Simulation summary

## thallium barium iodide (TlBa6I5) (C2/m)
r2SCAN+rVV10 results
convex hull distance ΔE_hull: 0.0 meV/atom
cohesive energy per atom: 3.37 eV atom⁻¹
total DOS at the Fermi energy: 0.42 per eV per atom
bare electronic specific heat coefficient γ: 11.8 mJ/(mol K²)
mass per unit volume: 5.31 g/cm3
formation enthalpy with spin-orbit coupling: -1.456 eV atom⁻¹

## Ta2Nb6W (P-1)
DFT (r2SCAN) results
convex hull distance ΔE_hull: 22 meV/atom
cohesive energy per atom: 6.95 eV atom⁻¹
total DOS at the Fermi energy: 1.17 per eV per atom
bare electronic specific heat coefficient γ: 24.84 mJ/(mol K²)
mass per unit volume: 11.48 g/cm3
formation enthalpy with spin-orbit coupling: -0.003 eV atom⁻¹

## Au2La6NS (P21/c)
r2SCAN+rVV10 results
convex hull distance ΔE_hull: 36 meV/atom
cohesive energy per atom: 5.25 eV atom⁻¹
total DOS at the Fermi energy: 0.78 per eV per atom
bare electronic specific heat coefficient γ: 18.4 mJ/(mol K²)
mass per unit volume: 7.63 g/cm3
formation enthalpy with spin-orbit coupling: -1.177 eV atom⁻¹

## Ca3Ni2As4 (C2/m)
DFT (r2SCAN) results
convex hull distance ΔE_hull: 78 meV/atom
cohesive energy per atom: 3.90 eV atom⁻¹
total DOS at the Fermi energy: 0.40 per eV per atom
bare electronic specific heat coefficient γ: 8.37 mJ/(mol K²)
mass per unit volume: 4.91 g/cm3

## MoPd6In intermetallic (P4/mmm)
DFT (r2SCAN) results
convex hull distance ΔE_hull: 28 meV/atom
cohesive energy per atom: 4.34 eV atom⁻¹
total DOS at the Fermi energy: 0.43 per eV per atom
bare electronic specific heat coefficient γ: 8.24 mJ/(mol K²)
mass per unit volume: 11.42 g/cm3

## AgRh2F12 (P-1)
r2SCAN+rVV10 results
convex hull distance ΔE_hull: 0.0 meV/atom
cohesive energy per atom: 3.23 eV atom⁻¹
total DOS at the Fermi energy: 0.17 per eV per atom
bare electronic specific heat coefficient γ: 6.0 mJ/(mol K²)
mass per unit volume: 4.58 g/cm3

## calcium rhodium phosphide (Ca3Rh2P3) (Cmcm)
DFT (r2SCAN) results
convex hull distance ΔE_hull: 95 meV/atom
cohesive energy per atom: 4.52 eV atom⁻¹
total DOS at the Fermi energy: 0.35 per eV per atom
bare electronic specific heat coefficient γ: 6.56 mJ/(mol K²)
mass per unit volume: 4.54 g/cm3

## TlK2SeS (P21/m)
r2SCAN+rVV10 results
convex hull distance ΔE_hull: 49 meV/atom
cohesive energy per atom: 2.96 eV atom⁻¹
total DOS at the Fermi energy: 0.10 per eV per atom
bare electronic specific heat coefficient γ: 1.20 mJ/(mol K²)
mass per unit volume: 4.17 g/cm3
formation enthalpy with spin-orbit coupling: -0.957 eV atom⁻¹

## CaBiIrO6 (P-31c)
DFT (r2SCAN) results
convex hull distance ΔE_hull: 101 meV/atom
cohesive energy per atom: 4.54 eV atom⁻¹
total DOS at the Fermi energy: 0.28 per eV per atom
bare electronic specific heat coefficient γ: 5.94 mJ/(mol K²)
mass per unit volume: 7.47 g/cm3
formation enthalpy with spin-orbit coupling: -1.323 eV atom⁻¹

## barium strontium germanide (Ba2SrGe2) (P4/mbm)
DFT (r2SCAN) results
convex hull distance ΔE_hull: 85 meV/atom
cohesive energy per atom: 3.33 eV atom⁻¹
total DOS at the Fermi energy: 0.95 per eV per atom
bare electronic specific heat coefficient γ: 11.15 mJ/(mol K²)
mass per unit volume: 4.73 g/cm3

## strontium calcium copper telluride (SrCaCuTe3) (Cmcm)
r2SCAN+rVV10 results
convex hull distance ΔE_hull: 101 meV/atom
cohesive energy per atom: 3.88 eV atom⁻¹
total DOS at the Fermi energy: 0.54 per eV per atom
bare electronic specific heat coefficient γ: 7.62 mJ/(mol K²)
mass per unit volume: 5.33 g/cm3
formation enthalpy with spin-orbit coupling: -1.246 eV atom⁻¹

## ZnSr2SbO6 (R-3)
DFT (r2SCAN) results
convex hull distance ΔE_hull: 66 meV/atom
cohesive energy per atom: 4.63 eV atom⁻¹
total DOS at the Fermi energy: 0.50 per eV per atom
bare electronic specific heat coefficient γ: 11.9 mJ/(mol K²)
mass per unit volume: 5.99 g/cm3
formation enthalpy with spin-orbit coupling: -2.166 eV atom⁻¹

## Pt4La2GeP3 (P-4m2)
DFT (r2SCAN) results
convex hull distance ΔE_hull: 93 meV/atom
cohesive energy per atom: 5.55 eV atom⁻¹
total DOS at the Fermi energy: 0.35 per eV per atom
bare electronic specific heat coefficient γ: 8.2 mJ/(mol K²)
mass per unit volume: 11.08 g/cm3
formation enthalpy with spin-orbit coupling: -1.076 eV atom⁻¹

## CoTeSe (P3m1)
r2SCAN+rVV10 results
convex hull distance ΔE_hull: 54 meV/atom
cohesive energy per atom: 3.62 eV atom⁻¹
total DOS at the Fermi energy: 0.48 per eV per atom
bare electronic specific heat coefficient γ: 3.36 mJ/(mol K²)
mass per unit volume: 7.33 g/cm3
formation enthalpy with spin-orbit coupling: -0.224 eV atom⁻¹

## SrAu2Al2 intermetallic (I4/mmm)
DFT (r2SCAN) results
convex hull distance ΔE_hull: 0.0 meV/atom
cohesive energy per atom: 3.87 eV atom⁻¹
total DOS at the Fermi energy: 0.49 per eV per atom
bare electronic specific heat coefficient γ: 5.70 mJ/(mol K²)
mass per unit volume: 8.29 g/cm3
formation enthalpy with spin-orbit coupling: -0.731 eV atom⁻¹

## GdRh (Pm-3m)
DFT (r2SCAN) results
convex hull distance ΔE_hull: 0.0 meV/atom
cohesive energy per atom: 5.51 eV atom⁻¹
total DOS at the Fermi energy: 0.41 per eV per atom
bare electronic specific heat coefficient γ: 1.92 mJ/(mol K²)
mass per unit volume: 10.55 g/cm3

## YPtAl4 intermetallic (Cmcm)
DFT (r2SCAN) results
convex hull distance ΔE_hull: 60 meV/atom
cohesive energy per atom: 4.81 eV atom⁻¹
total DOS at the Fermi energy: 0.31 per eV per atom
bare electronic specific heat coefficient γ: 4.44 mJ/(mol K²)
mass per unit volume: 5.92 g/cm3
formation enthalpy with spin-orbit coupling: -0.783 eV atom⁻¹

## W13Mn3 (Amm2)
DFT (r2SCAN) results
convex hull distance ΔE_hull: 113 meV/atom
cohesive energy per atom: 6.97 eV atom⁻¹
total DOS at the Fermi energy: 0.47 per eV per atom
bare electronic specific heat coefficient γ: 17.9 mJ/(mol K²)
mass per unit volume: 17.28 g/cm3
formation enthalpy with spin-orbit coupling: 0.118 eV atom⁻¹

## ScRuPdIn intermetallic (F-43m)
DFT (r2SCAN) results
convex hull distance ΔE_hull: 0.0 meV/atom
cohesive energy per atom: 4.85 eV atom⁻¹
total DOS at the Fermi energy: 0.28 per eV per atom
bare electronic specific heat coefficient γ: 2.64 mJ/(mol K²)
mass per unit volume: 9.12 g/cm3

## Pd2CuZn intermetallic (P4/mmm)
DFT (r2SCAN) results
convex hull distance ΔE_hull: 9 meV/atom
cohesive energy per atom: 3.80 eV atom⁻¹
total DOS at the Fermi energy: 0.17 per eV per atom
bare electronic specific heat coefficient γ: 1.60 mJ/(mol K²)
mass per unit volume: 10.5 g/cm3

## Sr2Au4Ge3As (P-4m2)
DFT (r2SCAN) results
convex hull distance ΔE_hull: 75 meV/atom
cohesive energy per atom: 3.70 eV atom⁻¹
total DOS at the Fermi energy: 0.39 per eV per atom
bare electronic specific heat coefficient γ: 9.1 mJ/(mol K²)
mass per unit volume: 9.60 g/cm3
formation enthalpy with spin-orbit coupling: -0.538 eV atom⁻¹

## Al2PtIrNi2Ti2 (P-4m2)
DFT (r2SCAN) results
convex hull distance ΔE_hull: 0.0 meV/atom
cohesive energy per atom: 5.69 eV atom⁻¹
total DOS at the Fermi energy: 0.69 per eV per atom
bare electronic specific heat coefficient γ: 12.96 mJ/(mol K²)
mass per unit volume: 9.89 g/cm3
formation enthalpy with spin-orbit coupling: -0.848 eV atom⁻¹

## Y2ZrIr2 intermetallic (Immm)
DFT (r2SCAN) results
convex hull distance ΔE_hull: 48 meV/atom
cohesive energy per atom: 6.46 eV atom⁻¹
total DOS at the Fermi energy: 0.73 per eV per atom
bare electronic specific heat coefficient γ: 8.55 mJ/(mol K²)
mass per unit volume: 9.77 g/cm3
formation enthalpy with spin-orbit coupling: -0.813 eV atom⁻¹

## La2Co2Al intermetallic (C2/c)
DFT (r2SCAN) results
convex hull distance ΔE_hull: 117 meV/atom
cohesive energy per atom: 4.31 eV atom⁻¹
total DOS at the Fermi energy: 0.69 per eV per atom
bare electronic specific heat coefficient γ: 8.15 mJ/(mol K²)
mass per unit volume: 6.73 g/cm3

## CrRh4AuGa2 intermetallic (P4/mmm)
DFT (r2SCAN) results
convex hull distance ΔE_hull: 57 meV/atom
cohesive energy per atom: 4.68 eV atom⁻¹
total DOS at the Fermi energy: 0.36 per eV per atom
bare electronic specific heat coefficient γ: 6.80 mJ/(mol K²)
mass per unit volume: 11.78 g/cm3
formation enthalpy with spin-orbit coupling: -0.395 eV atom⁻¹

## HfNiCuIn intermetallic (F-43m)
DFT (r2SCAN) results
convex hull distance ΔE_hull: 13 meV/atom
cohesive energy per atom: 4.67 eV atom⁻¹
total DOS at the Fermi energy: 0.38 per eV per atom
bare electronic specific heat coefficient γ: 3.56 mJ/(mol K²)
mass per unit volume: 11.12 g/cm3
formation enthalpy with spin-orbit coupling: -0.342 eV atom⁻¹

## scandium gallium silicide (Sc8Ga2Si) (C2/m)
DFT (r2SCAN) results
convex hull distance ΔE_hull: 88 meV/atom
cohesive energy per atom: 4.27 eV atom⁻¹
total DOS at the Fermi energy: 0.65 per eV per atom
bare electronic specific heat coefficient γ: 16.8 mJ/(mol K²)
mass per unit volume: 3.70 g/cm3

## Pu2HBr3 (C2/m)
r2SCAN+U results
convex hull distance ΔE_hull: 1 meV/atom
total DOS at the Fermi energy: 0.73 per eV per atom
bare electronic specific heat coefficient γ: 10.32 mJ/(mol K²)
mass per unit volume: 7.15 g/cm3
DOS at the Fermi level (SOC included): 0.74 per eV per atom

## Y2FeNi9 intermetallic (Cmmm)
DFT (r2SCAN) results
convex hull distance ΔE_hull: 4 meV/atom
cohesive energy per atom: 4.85 eV atom⁻¹
total DOS at the Fermi energy: 0.68 per eV per atom
bare electronic specific heat coefficient γ: 19.3 mJ/(mol K²)
mass per unit volume: 7.85 g/cm3

## BiRhTe (Pmn21)
DFT (r2SCAN) results
convex hull distance ΔE_hull: 0.0 meV/atom
cohesive energy per atom: 3.75 eV atom⁻¹
total DOS at the Fermi energy: 0.22 per eV per atom
bare electronic specific heat coefficient γ: 1.56 mJ/(mol K²)
mass per unit volume: 9.93 g/cm3
formation enthalpy with spin-orbit coupling: -0.380 eV atom⁻¹
experiment: BiRhTe (pyrite type): density = 10.61 g/cm³ (298 K, X-ray density)

## Co3NiAl4 (P4/mmm)
DFT (r2SCAN) results
convex hull distance ΔE_hull: 5 meV/atom
cohesive energy per atom: 4.72 eV atom⁻¹
total DOS at the Fermi energy: 0.29 per eV per atom
bare electronic specific heat coefficient γ: 5.52 mJ/(mol K²)
mass per unit volume: 6.20 g/cm3

## Ag5BS4 (Pmmn)
DFT (r2SCAN) results
convex hull distance ΔE_hull: 26 meV/atom
cohesive energy per atom: 3.44 eV atom⁻¹
total DOS at the Fermi energy: 0.013 per eV per atom
bare electronic specific heat coefficient γ: 0.3 mJ/(mol K²)
mass per unit volume: 6.10 g/cm3